First-principles data

Within r²SCAN, SnPd7 in Fm-3m, No. 225 is found to have a volume per atom of 15.5 Å^3/atom. Within r²SCAN, GaPt4Mn3 in I4/mmm, No. 139 is found to have a gallium 4p occupation number per atom of 2.5 and a Ga 4p-band center vs. EF (occupied states) of -4.68 eV.